Calculated properties

Calculations on MgC2 [P42/mnm] (under biaxial strain of +1.5% in the (110) plane) with hybrid DFT (HSE06) yield a strain normal to the (110) plane of -0.412 %.